Calculated properties

Calculations on Ca2Pt3Si (space group R-3m, No. 166) with PBEsol + spin-orbit coupling yield a (1/ρ)(dρ/dT) at 300 K of 0.36 % per K, a ρ(77 K) of 4.3 μΩ cm, an electrical resistivity ρ at 300 K of a 8 nm wire oriented along the most favourable of the three axes of 25 μΩ cm, a current-weighted electron mean free path at 300 K of 6.4 nm, a τ_Drude (300 K) of 9.8 fs and an electronic contribution to the thermal conductivity at 300 K (Wiedemann–Franz law) of 27 W/mK. Calculations on Ba4PdZn3 (space group Pmm2) with r2SCAN meta-GGA yield a (1/ρ)(dρ/dT) at 300 K of 0.34 % per K, a ρ(77 K) of 30 μΩ cm, an electrical resistivity ρ at 300 K of a 8 nm wire oriented along the most favourable of the three axes of 110 μΩ cm, a current-weighted electron mean free path at 300 K of 2.3 nm, a τ_Drude (300 K) of 5.8 fs and an electronic contribution to the thermal conductivity at 300 K (Wiedemann–Franz law) of 5.7 W/mK.